Simulation summary

Compound; Space group; Functional; Remark; Result
Zn4Sn2SeS3Cl8; Pm; r2SCAN+rVV10; -; total spin moment 0.00 μB/formula unit
trigonal Ni₂HgSe₃; P3̄m1; r2SCAN; -; net magnetic moment per formula unit 0.00 μB
monoclinic V₃NiCu₂O₈; C2/m; r2SCAN; another spin order may be lower; magnetic moment 1.27 μB per formula unit
orthorhombic Ti₃CN₂; Immm; r2SCAN; -; total spin moment per formula unit 0.00 μB
Ba2AuP2; C2/m; PBE; -; magnetic moment 0.00 μB per formula unit
Rb4Hf5O12; R-3; r2SCAN+rVV10; -; net moment 0.00 μB/formula unit
tetragonal Al₄PtTb₂Si₂; I4/mmm; r2SCAN; 4f moments left out; magnetic moment 0.00 μB per formula unit
defect stannite In₂HgTe₄; -; HSEsol; -; total spin moment 0.00 μB/formula unit